Simulation summary

MgAl3O (Pm-3m) / HSE / frequency of the lowest Γ-point optical mode (negative values denote imaginary frequencies) -346.6 1/cm
Ag3VTe4 (P-43m), -1% biaxial strain in the (110) plane / HSE / frequency of the lowest Γ-point optical mode (negative values denote imaginary frequencies) 33.07 1/cm
RbMgAgTe2 (I-4m2), +1% [001] uniaxial strain, lateral dimensions fixed / r²SCAN / frequency of the lowest Γ-point optical mode (negative values denote imaginary frequencies) 44.11 1/cm / relative permittivity εr (electronic contribution, averaged over directions) 5.355 / static refractive index n(0) averaged over directions 2.314
ScCu4Au (F-43m) / GGA-PBEsol / frequency of the lowest Γ-point optical mode (negative values denote imaginary frequencies) 98.37 1/cm
CaCuSb (P6_3/mmc) / AM05 / frequency of the lowest Γ-point optical mode (negative values denote imaginary frequencies) 24.56 1/cm
BeCdO2 (I-42d), P = 6 GPa / r²SCAN / frequency of the lowest Γ-point optical mode (negative values denote imaginary frequencies) 126.1 1/cm / mean κ_lat (T = 300 K) 8.880 W/m-K / lattice thermal conductivity perpendicular to the c axis at 300 K 9.142 W/m-K / c-axis lattice thermal conductivity at 300 K 8.358 W/m-K / orientation-averaged phonon thermal conductivity at 300 K for isotopically pure material 9.086 W/m-K
Au5Tl (Cmmm) / GGA-PBEsol / frequency of the lowest Γ-point optical mode (negative values denote imaginary frequencies) 39.93 1/cm
InSnSb2 (Cmmm), using the AuSnSb2 cell parameters / HSE / frequency of the lowest Γ-point optical mode (negative values denote imaginary frequencies) -29.04 1/cm
HgBi2F8 (C2/m) / WC (remark: doubtful: it relaxed to a cell whose proportions differ from the given one's by over 8%) / frequency of the lowest Γ-point optical mode (negative values denote imaginary frequencies) 28.69 1/cm
Mg2Pd (I4/mmm), on the lattice of Ti2Pd / HSE / frequency of the lowest Γ-point optical mode (negative values denote imaginary frequencies) 211.0 1/cm
ordered Mg0.2Cd0.8Te (I-4m2), (001) in-plane biaxial strain of -3%, no out-of-plane cell relaxation / PET-OMat-S (machine-learned potential) / frequency of the lowest Γ-point optical mode (negative values denote imaginary frequencies) 25.16 1/cm
La6Cu3Ni (Amm2), under uniaxial strain of -0.5% in the [010] direction / r²SCAN / frequency of the lowest Γ-point optical mode (negative values denote imaginary frequencies) -34.86 1/cm
Al2BiAsTe4 (P2/m) / LDA / frequency of the lowest Γ-point optical mode (negative values denote imaginary frequencies) -47.07 1/cm
PtNiCuAl3 (P4mm) / HSE / frequency of the lowest Γ-point optical mode (negative values denote imaginary frequencies) 91.32 1/cm
B4N2PAs (P3m1), P = 12 GPa / GFN1-xTB (tight binding) / frequency of the lowest Γ-point optical mode (negative values denote imaginary frequencies) 129.1 1/cm
K2ThCu2S4 (C2/m), at 6 GPa / N12 / frequency of the lowest Γ-point optical mode (negative values denote imaginary frequencies) 86.65 1/cm